First-principles data

[r2SCAN] MgRhZn (Pm): volume of the conventional unit cell = 87.51 Å³, number of formula units Z = 2
[PBE] InGaSb2 (C222): volume of the conventional unit cell = 643.0 Å³, number of atoms in the cell = 24, volume per atom = 26.79 Å³
[r2SCAN] SrCo₂P₄ (I4/mmm): volume of the conventional unit cell = 230.7 Å³, number of atoms in the cell = 14
[PET-OMat-S (machine-learned potential)] MgCuSbBr (P4/mmm): volume of the conventional unit cell = 93.02 Å³, number of atoms in the cell = 4